{"compound": "Nb₂HTe₄", "space_group": "R3m", "method": "GGA-PBE", "volume of the conventional unit cell (hexagonal axes, Z = 3) [Å³]": 521.6}
{"compound": "Heusler MnCo₂Si", "space_group": "Fm3̄m", "method": "GGA-PBEsol", "volume of the conventional unit cell (Z = 4) [Å³]": 171.9}
{"compound": "ScAg₂Ga₂", "space_group": "I4/mmm", "method": "GGA-PBEsol", "volume of the conventional unit cell [Å³]": 180.1, "number of formula units Z": 2, "volume per atom [Å³]": 18.01}
{"compound": "Ti₃Mo₃PtAl", "space_group": "R3", "method": "DFT-LDA", "volume of the conventional unit cell (hexagonal axes, Z = 3) [Å³]": 358.6, "volume per atom [Å³]": 14.94}
{"compound": "HfRhGa", "space_group": "P-62m", "method": "r²SCAN", "volume of the conventional unit cell [Å³]": 148.6, "number of atoms in the cell": 9, "volume per atom [Å³]": 16.51}
{"compound": "diamond (carbon)", "method": "PET-OMat-S+D3(BJ) (machine-learned potential)", "volume of the conventional unit cell (8 atoms) [Å³]": 45.07}
{"compound": "La₁₂AgAu₂Zn₆Al₃", "space_group": "C2", "method": "r²SCAN", "volume of the conventional unit cell (Z = 2) [Å³]": 1296, "volume per atom [Å³]": 27.00}
{"compound": "Pd₈Ag", "space_group": "I4/mmm", "method": "PET-OMat-S (machine-learned potential)", "volume of the conventional unit cell (Z = 2) [Å³]": 281.9, "volume per atom [Å³]": 15.66}
{"compound": "silicon sesquioxide", "space_group": "P2₁/c", "method": "MACE-MPA-0 (machine-learned potential)", "volume of the conventional unit cell [Å³]": 261.1, "number of formula units Z": 4}
{"compound": "CaNi4B", "space_group": "P6/mmm", "method": "GGA-PBE", "volume of the conventional unit cell [Å³]": 151.1, "number of formula units Z": 2}
{"compound": "BaIr₂Zn₅", "space_group": "Immm", "method": "r²SCAN", "volume of the conventional unit cell [Å³]": 326.7, "number of atoms in the cell": 16}
{"compound": "BiAlO₃", "space_group": "P6₃/mmc", "method": "GGA-PBE", "volume of the conventional unit cell [Å³]": 131.8, "number of formula units Z": 2, "volume per atom [Å³]": 13.18}
{"compound": "ScRhTe", "space_group": "F4̄3m", "method": "r²SCAN", "volume of the conventional unit cell (Z = 4) [Å³]": 247.2}
{"compound": "RbGaSnTe₄", "space_group": "Ama2", "method": "r2SCAN+rVV10", "volume of the conventional unit cell [Å³]": 1085, "number of formula units Z": 4}
{"compound": "Cr4BC", "space_group": "I422", "method": "r²SCAN", "volume of the conventional unit cell [Å³]": 107.9, "number of formula units Z": 2}
{"compound": "ordered Hf₀.₅Zr₀.₅SiS", "space_group": "Imma", "method": "r²SCAN", "volume of the conventional unit cell [Å³]": 404.0, "number of atoms in the cell": 24}